{"compound": "Hf3SiO8", "space_group": "P-43m", "method": "derived from the RPA on formation and cohesion (on r2SCAN's orbitals)", "RPA-calculated energy of formation per atom of oxygen [eV]": -5.33}